{"compound": "trigonal V3S4Se2", "space_group": "P3m1, No. 156", "system": "at the lattice parameters of Sn3S4Se2", "method": "PBEsol+DMFT", "linear specific heat coefficient γ [mJ/(mol K²)]": 197.46}
{"compound": "monoclinic MgPd4Sb", "space_group": "C2/m, No. 12", "method": "r²SCAN", "formation energy relative to the convex hull [meV/atom]": 85, "cohesive energy E_c [eV atom⁻¹]": 3.93, "density of states at the Fermi level [per eV per atom]": 0.43, "unrenormalised electronic heat capacity coefficient [mJ/(mol K²)]": 6.18, "mass per unit volume [g/cc]": 9.81, "formation energy E_f calculated with spin–orbit coupling (SOC) [eV atom⁻¹]": -0.477}
{"compound": "Ba2RhZn2", "space_group": "C2/m", "method": "r²SCAN", "formation energy relative to the convex hull [meV/atom]": 50, "cohesive energy E_c [eV atom⁻¹]": 2.79, "density of states at the Fermi level [per eV per atom]": 0.65, "unrenormalised electronic heat capacity coefficient [mJ/(mol K²)]": 7.70, "mass per unit volume [g/cc]": 5.70}
{"compound": "MnPd14Sb", "space_group": "P4/mmm", "method": "r²SCAN", "formation energy relative to the convex hull [meV/atom]": 11, "cohesive energy E_c [eV atom⁻¹]": 4.16, "density of states at the Fermi level [per eV per atom]": 1.01, "unrenormalised electronic heat capacity coefficient [mJ/(mol K²)]": 37.9, "mass per unit volume [g/cc]": 11.38, "formation energy E_f calculated with spin–orbit coupling (SOC) [eV atom⁻¹]": -0.206}
{"compound": "cubic BaMg3Pt", "space_group": "Pm-3m, No. 221", "method": "r²SCAN", "formation energy relative to the convex hull [meV/atom]": 33, "cohesive energy E_c [eV atom⁻¹]": 3.05, "density of states at the Fermi level [per eV per atom]": 0.46, "unrenormalised electronic heat capacity coefficient [mJ/(mol K²)]": 5.45, "mass per unit volume [g/cc]": 4.92, "formation energy E_f calculated with spin–orbit coupling (SOC) [eV atom⁻¹]": -0.471}
{"compound": "hexagonal Mg2Ni3Zn", "space_group": "P63/mmc, No. 194", "method": "r²SCAN", "formation energy relative to the convex hull [meV/atom]": 1, "cohesive energy E_c [eV atom⁻¹]": 3.35, "density of states at the Fermi level [per eV per atom]": 0.69, "unrenormalised electronic heat capacity coefficient [mJ/(mol K²)]": 9.72, "mass per unit volume [g/cc]": 5.99}
{"compound": "monoclinic Lu2NiO5", "space_group": "C2/m, No. 12", "method": "PET-MAD, harmonic, at constant volume, on a structure that the potential relaxed and DFT didn't", "harmonic phonon heat capacity at 298 K calculated with a machine-learned potential [J/(mol K)]": 152.0}
{"compound": "Ba2Pd4Sn3Bi", "space_group": "P-4m2", "method": "r²SCAN", "formation energy relative to the convex hull [meV/atom]": 25, "cohesive energy E_c [eV atom⁻¹]": 3.99, "density of states at the Fermi level [per eV per atom]": 0.54, "unrenormalised electronic heat capacity coefficient [mJ/(mol K²)]": 12.8, "mass per unit volume [g/cc]": 8.38, "formation energy E_f calculated with spin–orbit coupling (SOC) [eV atom⁻¹]": -0.720}